Calculated properties

alpha-cristobalite SiO2 (P41212)
functional: MACE-MPA-0 (machine-learned potential)
volume of the conventional unit cell (Z = 4): 186.1 Å³
volume per atom: 15.51 Å³